Simulation summary

1. BaCdGa2Al in I-4m2: PBEsol volume of the unit cell 228.8 Å³, number of atoms in the cell 10
2. rhombohedral In₅Al₃As₄Sb₄ in No. 160: r2SCAN+D3(BJ)-ATM+SOC volume of the unit cell (hexagonal axes) 1402 Å³, number of formula units Z 3